First-principles data

compound; symmetry; functional; result
tetragonal W2CuAl5; P-4m2; DFT (PBEsol); unit cell volume (8 atoms) 114.6 Å³
orthorhombic Hg4SeTe3; Pmm2; DFT-LDA; "unit cell volume 259.3 Å³; number of formula units Z 1"
cubic RuCu3; Pm-3m; HSE06 hybrid DFT; "unit cell volume 49.42 Å³; number of atoms in the cell 4"
HfV4Si3; I4/mcm; DFT (PBEsol); "unit cell volume (32 atoms) 443.4 Å³; volume per atom 13.86 Å³"
monoclinic TiMo2Al5Si; C2; r2SCAN meta-GGA; unit cell volume (18 atoms) 272.2 Å³
tetragonal DyRu2P2; I4/mmm; r2SCAN meta-GGA; "unit cell volume 154.6 Å³; number of formula units Z 2"
orthorhombic MgPbSn; Fmmm; MACE-MPA-0 (machine-learned potential); unit cell volume (24 atoms) 645.2 Å³
tetragonal Cs2RbTaS8; I-42m; DFT-LDA; "unit cell volume 636.4 Å³; number of formula units Z 2"
RhPtZnIn; F-43m; r2SCAN meta-GGA; "unit cell volume 246.6 Å³; number of atoms in the cell 16"
SrPd2As2; I4/mmm; r2SCAN meta-GGA; "unit cell volume 199.4 Å³; number of formula units Z 2; volume per atom 19.94 Å³"
orthorhombic lanthanum sulfide (La2S3); Pnma; HSE06+D3; "unit cell volume 477.4 Å³; number of formula units Z 4"
trigonal Ge3Si5; P3m1; r2SCAN meta-GGA; "unit cell volume 167.8 Å³; number of formula units Z 1"
alpha-cobalt; P6_3/mmc; PET-OMat-S (machine-learned potential); unit cell volume (2 atoms) 21.58 Å³
monoclinic Na2LaYTe2S2; P2/m; PET-OMat-S (machine-learned potential); unit cell volume (8 atoms) 238.9 Å³
tetragonal Zr3Pd2In; P4/mmm; r2SCAN meta-GGA; "unit cell volume (6 atoms) 118.4 Å³; volume per atom 19.74 Å³"
NbTaSi4; Pmma; DFT (PBE); "unit cell volume 182.7 Å³; number of formula units Z 2"